First-principles data

We ran r2SCAN meta-GGA on ZrW2TiC4 (space group C2/m) and found that its cell volume is 174.8 Å³ and its number of atoms in the cell is 16.